{"formula": "LaAlO3", "case": "migration of the oxygen vacancy, rhombohedral, q = +2", "xc": "CCSD(T) embedded in RPA+", "remark": "not checked against measurements", "2NN hop barrier (d = 2.70 Å) [eV]": 0.77}
{"formula": "Al2O3", "case": "Co_i migration, corundum, q = +1, unpaired electrons: 2", "xc": "RPA+ on HSE06's orbitals", "remark": "In earlier runs, with structures that HSE06 relaxed itself, its barrier was 2.82 eV, so r2SCAN's may not suit this or the later methods; this method missed its lab check", "migration energy barrier E_m within the (0 0 1) plane [eV]": 3.12}
{"formula": "ZrO2", "case": "W migration by the interstitial mechanism, monoclinic, charge +2", "xc": "RPA+ on HSE06's orbitals", "remark": "this method missed its lab check", "migration barrier along [1 0 1] [eV]": 3.26}
{"formula": "InGaZnO4", "sg": "P2/m", "case": "Br migration by the interstitial mechanism, ordered crystalline, charge +1", "xc": "HSE06 hybrid DFT", "migration barrier along [0 1 0] [eV]": 1.25}